Al1 Hf1 In1 Sc1 (I4/mmm) | PET-OMat-S (machine-learned potential) | cell volume V: 329.1 Å³ | number of formula units Z: 4 | volume per atom: 20.57 Å³
Bi2 S5 Sr2 (Pnma) | rev-vdW-DF2 | unit cell volume: 938.5 Å³ | number of atoms in the cell: 36 | volume per atom: 26.07 Å³
Ca1 I1 P1 Zn1 (R3m) | PET-MAD-S 1.6 (machine-learned potential) | conventional cell volume (hexagonal axes): 319.3 Å³ | number of formula units Z: 3
Ge3 Pb2 Si1 Sn4 (R3m) | PBEsol | volume of the conventional unit cell (hexagonal axes): 921.3 Å³ | number of formula units Z: 3 | volume per atom: 30.71 Å³
Ba4P2Te (I-42d) | r2SCAN+rVV10 | cell volume (28 atoms): 988.7 Å³
Nb5 V1 (C2/m) | PET-MAD-S 1.6 (machine-learned potential) | conventional cell volume (Z = 2): 209.6 Å³ | volume per atom: 17.47 Å³
Ca1 Ge2 Li4 Sn2 Te7 (C2/m) | r2SCANh | unit-cell volume: 895.4 Å³ | number of formula units Z: 2
Au1 Rb3 Sn4 (Pmmn) | r2SCAN+D3(BJ) | volume of the conventional unit cell: 615.5 Å³ | number of atoms in the cell: 16
C5 Hf4 Nb1 (I4/mmm) | PET-OMat-S (machine-learned potential) | unit cell volume (Z = 2): 245.6 Å³
Mg1 Pb3 Se6 Sn2 (P3m1) | r²SCAN | unit-cell volume (Z = 1): 327.0 Å³
Si8 Ta1 Ti2 V1 (C222) | SevenNet-l3i5 (machine-learned potential) | volume of the unit cell: 333.4 Å³ | number of formula units Z: 2
O5 Te1 Ti3 (P31m) | SCAN+rVV10 | unit-cell volume: 149.6 Å³ | number of atoms in the cell: 9